formula  symmetry  system  functional  remark  result
Li2LaGaO4  I-42m  -  MACE-MPA-0 (machine-learned potential)  -  lowest optical phonon at the zone centre (negative if imaginary) 140.7 cm⁻¹
AgCuGa2O4  P-6m2  under an applied pressure of 3 GPa  DFT-r2SCAN  -  lowest optical phonon at the zone centre (negative if imaginary) 41.63 cm⁻¹
BaCdSe2  P6_3/mmc  -  MACE-MPA-0 (machine-learned potential)  -  lowest optical phonon at the zone centre (negative if imaginary) 29.83 cm⁻¹
BaLaIr2Ge6  Amm2  -  DFT-PBEsol  -  lowest optical phonon at the zone centre (negative if imaginary) 79.92 cm⁻¹
CaPbCl4  P4/mmm  -  DFT-PBEsol  -  lowest optical phonon at the zone centre (negative if imaginary) 52.22 cm⁻¹; mean electronic relative permittivity 4.023; long-wavelength refractive index (mean over directions) 2.006; birefringence (extraordinary less ordinary index) -0.005
La2ZnGe  Fm-3m  -  SevenNet-l3i5 (machine-learned potential)  -  lowest optical phonon at the zone centre (negative if imaginary) 81.18 cm⁻¹
Fe4Co5  I4/mmm  fixed Fe4Pd5 cell  DFT-PBEsol  -  lowest optical phonon at the zone centre (negative if imaginary) 92.90 cm⁻¹
Ti2Sn3S10  P-3m1  fixed Hf2Sn3S10 cell  MACE-MPA-0+D3(BJ) (machine-learned potential)  -  lowest optical phonon at the zone centre (negative if imaginary) -49.63 cm⁻¹
Cd2Hg3Zn3S8  P3m1  -  PET-MAD-S 1.6 (machine-learned potential)  -  lowest optical phonon at the zone centre (negative if imaginary) 17.10 cm⁻¹; mean lattice thermal conductivity at 300 K 1.184 W/(m K); lattice thermal conductivity across the c axis at 300 K 1.461 W/(m K); lattice thermal conductivity along the c axis at 300 K 0.629 W/(m K); mean lattice thermal conductivity at 300 K with a single isotope of each element 1.202 W/(m K)
Cu2HgSnS4  I-42m  -  BEEF-vdW  -  lowest optical phonon at the zone centre (negative if imaginary) 42.02 cm⁻¹
hcp Ni  P63/mmc  -  SevenNet-0 (machine-learned potential)  -  lowest optical phonon at the zone centre (negative if imaginary) 140.8 cm⁻¹
InSb  Cmcm  +2.4% biaxial strain in the (010) plane  SevenNet-0 (machine-learned potential)  doubtful  lowest optical phonon at the zone centre (negative if imaginary) 11.88 cm⁻¹